Simulation summary

Within r2SCAN+rVV10, the (010) surface of CdC10N2H8I2 (space group Cmmm) (ending in H2I over 2 H, from the bulk band edges) is found to have a surface electron affinity of 3.54 eV. Within vdW-DF-C09, In5As4Sb (space group R3m) (external pressure of 0.5 GPa) is found to have a volume per atom of 29.8 Å3/atom. The F_i defect in BaSr2O3 (space group P-3m1) was studied in r2SCAN, against HSE06's band edges, where its donor level below the CBM equals 2.35 eV, its acceptor level above the VBM equals 1.81 eV and its deepest defect level measured from the nearest band edge equals 1.81 eV. CsSn4S8 (space group R-3m) was studied in r2SCAN+rVV10, where its mass density equals 3.51 g/cc, its signed distance to the hull of all other phases (positive above) equals 20 meV atom⁻¹, its cohesion energy equals 3.67 eV atom⁻¹ and its electronic density of states at the Fermi level N(E_F) equals 0.24 per eV per atom. a-Si0.64Y0.36O1.82 was studied in a learned potential, where its ρ equals 3.290 g/cc, its number density equals 70.625 atoms/nm³ and its ⟨CN_cation⟩ equals 4.884. Within r2SCAN with the gap of HSE06, with independent particles, HfSnGeO6 (space group Pna2_1) (gap: HSE06) is found to have a maximum principal long-wavelength index of refraction of 2.01 and an effective single-oscillator energy of 10.5 eV. V2GaO6 (space group C2/m) was studied in r²SCAN, where its mean Ga-site bond distance (CN = 6) equals 2.065 Å. WRu4 (space group I4/m) was studied in HSE, where its volume per atom equals 13.8 Å3/atom.